First-principles data

Mn2TaTe3 (space group P21/m) by r2SCAN+rVV10 -> net spin moment 0.00 Bohr magnetons per atom